Simulation summary

Calculations on spinel Mn2CoO4 with r2SCAN+U yield a vibrational free energy (50 K) of 67 meV/atom, a vibrational free energy (100 K) of 66 meV/atom, a vibrational free energy (200 K) of 59 meV/atom, a vibrational free energy (298 K) of 44 meV/atom, a vibrational free energy (600 K) of -37 meV/atom and a vibrational free energy (1000 K) of -199 meV/atom.
With r2SCAN shifted to the HSE06 gap, we obtain for NiNa2KO2 (space group I4/mmm) a refractive index at long wavelengths of 1.78, an electronic permittivity of 3.17, a refractive index at 589 nm of 1.84, a birefringence at long wavelengths of 0.088, a birefringence at 589 nm of 0.104 and a Abbe number of 17.
With r2SCAN, we obtain for Ir2GeSi (space group Pmn21) a states at the Fermi level of 0.50 per eV per atom.
Calculations on TlAsO3 (space group R-3) with r2SCAN+rVV10 yield a computed least direct gap of 2.89 eV and a computed band gap with spin-orbit coupling of 2.44 eV.
With r2SCAN, we obtain for Al2MnV3 (space group P4mm) a wavelength (dip in reflectance) of 480 nm and a reflectance (dip in reflectance) of 51 %.
With r2SCAN with spin–orbit coupling, we obtain for holes in SnO2 (space group Pbcn) a Seebeck coefficient at 300 K (doping 1e+18 per cm³) of 669 μV/K, a Seebeck coefficient at 300 K (doping 1e+19 per cm³) of 470 μV/K, a Seebeck coefficient at 300 K (doping 1e+20 per cm³) of 273 μV/K and a Seebeck coefficient at 300 K (doping 1e+21 per cm³) of 93 μV/K.
Calculations on Ga2BaGe2 (space group P-3m1) with r2SCAN yield a volume of 25 Å³ per atom.
Calculations on NaBi(SeO4)2 (space group C2/m) with r2SCAN yield a hole mass (along b) of 1.3 m_e and a hole mass (along a) of 5.3 m_e.
With DD-r2SCANH, we obtain for MgCaGe (space group F-43m) a computed smallest direct gap of 1.792 eV.
Calculations on Lu_Ti (site 3 of 3) in Ti6Ba2O13 (space group C2/m) (1 in 12) with r2SCAN yield a substitution energy of -1.0 eV.
With r2SCAN, we obtain for Ag2VO6As (space group P-1) an elastic constant (C24) of -12.1 GPa, an elastic constant (C25) of 7.8 GPa, an elastic constant (C26) of -8.5 GPa, an elastic constant (C34) of -5.5 GPa, an elastic constant (C35) of 11.3 GPa and an elastic constant (C36) of -12.4 GPa.
With r2SCAN, we obtain for SrCu2Ga (space group R-3m) a resistivity at 300 K (a) of 10 μΩ cm and a resistivity at 300 K (c) of 98 μΩ cm.
With r2SCAN, we obtain for Ga2ZrSc (space group Amm2) a volume of 20 Å³ per atom.
With r2SCAN, we obtain for La3Y (space group P-6m2) a computed band gap of 0.0 eV. Experiment gives La3Y (hexagonal) a band gap of 0 eV (a metal, no gap).
With r2SCAN+rVV10, we obtain for Th2TlNa3Te6 (space group C2/m) a computed band gap of 0.8 eV.
With r2SCAN+rVV10, we obtain for amorphous Bi0.69Al0.21Si0.1O1.55 (remark: a learned potential made the glass) a Cahill-Pohl minimum thermal conductivity at 300 K of 0.57 W/(m K), a Cahill-Pohl minimum thermal conductivity at high temperature of 0.60 W/(m K), a longitudinal speed of sound of 3.24 km/s and a transverse speed of sound of 1.76 km/s.
With r2SCAN, we obtain for CoFeLaSi2 (space group I-4m2) an elastic constant (C11) of 201 GPa, an elastic constant (C12) of 26.1 GPa, an elastic constant (C13) of 61.1 GPa, an elastic constant (C33) of 129 GPa, an elastic constant (C44) of 97.9 GPa and an elastic constant (C66) of 87.0 GPa.
Calculations on Ag2YSbS4 (space group P2/m) with r2SCAN yield a mean electron effective mass of 0.28 electron masses.
With r2SCAN+rVV10, we obtain for amorphous AlMgBOxNy (Al:Mg:B = 61:23:16, O:N = 53:47) (remark: a learned potential made the glass) a longitudinal speed of sound of 8.39 km/s and a transverse speed of sound of 4.64 km/s.
With r2SCAN, we obtain for Ga2Ir4FeMn (space group P4/mmm) a plasma frequency of 3.78 eV, a rms Fermi velocity of 6.18 ×10⁵ m/s, a resistivity times mean free path of 24.9 ×10⁻¹⁶ Ω m², a lowest plasma frequency of 3.63 eV, a highest plasma frequency of 3.85 eV and a resistivity times mean free path along best axis of 24.0 ×10⁻¹⁶ Ω m².
Calculations on Rb2SiF6 (space group Fm-3m) with HSE06@PBE yield a computed band gap of 9.6 eV.
With r2SCAN+rVV10 and r2SCAN, we obtain for AlInZnTe3Se (space group P1) (remark: signs depend on the cell's orientation) a piezoelectric stress coefficient (e31) of 0.00 C/m², a piezoelectric stress coefficient (e32) of 0.00 C/m², a piezoelectric stress coefficient (e33) of 0.01 C/m², a piezoelectric stress coefficient (e34) of -0.01 C/m², a piezoelectric stress coefficient (e35) of 0.01 C/m² and a piezoelectric stress coefficient (e36) of -0.11 C/m².
With r2SCAN, we obtain for Al3ZnCa3 (space group C2/m) a field gradient Vzz (Zn) of 3.79 ×10²¹ V/m², a field gradient's asymmetry (Zn) of 0.18, a quadrupole coupling size (Zn) of 11.2 MHz and a highest NQR line (Zn) of 3.33 MHz.
Calculations on NbPd2 (space group Immm) (-1.2% biaxial strain in the (001) plane) with LDA yield a density of states within about 0.2 eV of the Fermi level of 0.619 states/eV per atom and a mean Fermi velocity of 5.520 10⁵ m/s.